PBEsol+DMFT predicts that Ta2PtPd (Cmmm) (biaxial ε_∥ = +1%, (001) plane) has an electronic heat capacity coefficient γ of 6.624 mJ/(mol K²).